{"compound": "monoclinic indium gallium zinc oxide", "space_group": "P2/m", "system": "Sn_Ga-Sn_Ga associate, alloy with ordered site occupancy", "method": "HSE06", "association energy (positive if bound) for E_F at the VBM [eV]": -0.44, "association energy (positive if bound) for E_F at midgap [eV]": -0.44, "association energy (positive if bound) for E_F at the CBM [eV]": -0.44, "association energy (positive if bound) for neutral defects [eV]": -0.44}
{"compound": "triclinic C₂₀H₁₆Cl₄Cu₄As₄", "space_group": "P-1", "method": "rVV10", "remark": "doubtful: two programs disagree under rVV10", "hole effective mass (harmonic mean over directions) [m0]": 7.654}
{"compound": "Sr3Ag11", "space_group": "Immm", "method": "r²SCAN", "bandwidth of hyperbolic dispersion [eV]": 0.00, "mean imaginary part of the interband dielectric function from 800 to 2500 nm": 37}
{"compound": "monoclinic C₁₆H₁₄Br₂N₂O₂", "space_group": "P2₁/c", "method": "r²SCAN+rVV10 shifted to the HSE06 gap", "static refractive index n(0)": 1.81, "ε_∞": 3.27, "refractive index n (λ = 589 nm)": 1.86, "zero-frequency electronic birefringence Δn(0)": 0.365, "Δn(589 nm)": 0.416, "Abbe number (ν_d)": 22}
{"compound": "rhombohedral TmRbSeS", "space_group": "R3m", "method": "r²SCAN+rVV10", "volume per atom [A^3/atom]": 28}
{"compound": "Cd3Te2Se", "space_group": "Cc", "system": "holes", "method": "r²SCAN with spin–orbit coupling", "remark": "The undoped crystal's own electrons and holes change the coefficient by 10 μV/K or more up to 10¹⁸ per cm³ at 900 K, and the second set's often at heavier doping and lower temperature too. Those values hang on the gap, and on giving electrons and holes the same relaxation time. r2SCAN usually makes a gap too narrow. HSE06 gives these bands a gap of 1.23 eV", "thermoelectric power at 600 K and a carrier density of 1e+18 cm⁻³ [μV/K]": 582, "thermoelectric power at 600 K and a carrier density of 1e+19 cm⁻³ [μV/K]": 386, "thermoelectric power at 600 K and a carrier density of 1e+20 cm⁻³ [μV/K]": 201, "thermoelectric power at 600 K and a carrier density of 1e+21 cm⁻³ [μV/K]": 69}
{"compound": "hexagonal PtAs", "space_group": "P6₃/mmc", "method": "r²SCAN", "volume per atom [A^3/atom]": 18}
{"compound": "BaSrBiSbO6", "space_group": "P-1", "method": "r²SCAN shifted to the HSE06 gap", "principal refractive index at 589 nm (axis inclined 42° to c)": 2.19, "refractive index at 589 nm in a direction 48° from the b axis": 2.20, "refractive index n at 34° from [100] (λ = 589 nm)": 2.22}
{"compound": "Rb3AuO", "space_group": "P63/mmc", "method": "r²SCAN+rVV10 shifted to the HSE06 gap", "calculated energy difference ΔE (absorption onset minus band gap) [eV]": 0.13, "photon energy hν at the 10 per micron onset of direct absorption [eV]": 2.42, "absorption coefficient at 589 nm from direct transitions [per μm]": 1.9, "ideal solar conversion efficiency of a 0.5 micron thick PV cell without phonon-assisted absorption [%]": 19.2}
{"compound": "monoclinic Fe₂TlCsCl₆", "space_group": "C2/c", "method": "r²SCAN+U+rVV10", "average QTAIM atomic volume of Cs [Å^3]": 38.7, "average QTAIM atomic volume of Tl [Å^3]": 31.5, "average QTAIM atomic volume of Fe [Å^3]": 13.7, "average QTAIM atomic volume of Cl [Å^3]": 33.4}
{"compound": "tetragonal Ba₄Sb₂O", "space_group": "I4mm", "method": "r²SCAN+rVV10", "shortest Ba–O bond length [angstrom]": 2.63, "shortest Ba–Sb bond length [angstrom]": 3.41}
{"compound": "tetragonal ordered Cd₀.₅Zn₀.₅Se", "space_group": "I-42d", "system": "point defect v_Se", "method": "DD-RSH-CAM", "remark": "further charges may be stable", "(2+/0) CTL above the VBM [eV]": 1.42, "(2+/0) CTL below the CBM [eV]": 1.04}
{"compound": "cubic Ti₂FeS₄", "space_group": "Fd-3m", "method": "PBEsol", "remark": "not the ground state", "magnetization M [μB per atom]": 0.3}
{"compound": "orthorhombic NiLa₃", "space_group": "Pnma", "method": "PBE0", "volume per atom [A^3/atom]": 31}
{"compound": "K3Cu2MnCl9", "space_group": "P-3m1", "method": "r²SCAN+U", "magnetization M [μB per atom]": 0.2}
{"compound": "triclinic ZrS₂I₂", "space_group": "P-1", "system": "2D slab, 2 ML", "method": "r²SCAN+D3(BJ)", "cleavage energy E_cl [J/m2]": 0.2}
{"compound": "cubic CaO (100)/cubic YN (100)", "method": "r²SCAN+rVV10", "separation work [J/m2]": 2.21, "d_min (film–substrate) [angstrom]": 2.41, "interface dipole Δ [eV]": -1.15}
{"compound": "rhombohedral gallium monotelluride", "space_group": "R3m", "method": "HSE06", "calculated electronic band gap [eV]": 1.0, "observed": "GaTe (phase not stated): band gap = 1.8 eV (single crystal, 77 K, from n = 1, 2 exciton lines, exciton absorption series)"}
{"compound": "tetragonal Bi₄CuLa₂", "space_group": "P-4m2", "method": "r²SCAN+rVV10", "principal component of the electric field gradient at the lanthanum site [×10²¹ V/m²]": -1.22, "quadrupole asymmetry parameter for lanthanum": 0.34, "La NQCC (absolute value) [MHz]": 6.09, "highest ν_NQR(La) [MHz]": 1.29, "principal component of the electric field gradient at the copper site [×10²¹ V/m²]": 0.99, "quadrupole asymmetry parameter for copper": 0.00}
{"compound": "rhombohedral Au₃K₂CsP₂", "space_group": "R-3m", "method": "r²SCAN+rVV10 shifted to the HSE06 gap", "static refractive index n(0)": 2.85, "ε_∞": 8.11, "refractive index n (λ = 589 nm)": 3.72, "zero-frequency electronic birefringence Δn(0)": 0.301, "Δn(589 nm)": 0.962, "photon energy hν at the 1 per micron onset of direct absorption [eV]": 1.70}
{"compound": "Ba2La2O5", "space_group": "Pnma", "method": "r²SCAN", "vibrational Helmholtz energy A_vib at 50 K [meV atom⁻¹]": 38, "vibrational Helmholtz energy A_vib at 100 K [meV atom⁻¹]": 34, "vibrational Helmholtz energy A_vib at 200 K [meV atom⁻¹]": 16, "vibrational Helmholtz energy A_vib at 298 K [meV atom⁻¹]": -12, "vibrational Helmholtz energy A_vib at 600 K [meV atom⁻¹]": -139, "vibrational Helmholtz energy A_vib at 1000 K [meV atom⁻¹]": -366}
{"compound": "hexagonal TiBeN₂", "space_group": "P6₃mc", "method": "r²SCAN", "enthalpy of formation [eV atom⁻¹]": -1.4}
{"compound": "cubic Sc₄C₃", "space_group": "I-43d", "method": "r²SCAN", "average vibrational frequency of the scandium atoms [cm^-1]": 257, "average vibrational frequency of the carbon atoms [cm^-1]": 455}
{"compound": "HfZrTiSe6", "space_group": "Cm", "method": "TM", "remark": "doubtful: the gap is so narrow that the bands may be crossed or inverted", "calculated minimum direct band gap [eV]": 0.280}